First-principles data

L12 Ni<sub>3</sub>In, ε_[110] = -1%, uniaxial by DFT (r2SCAN) → volume 12.6 Å³/atom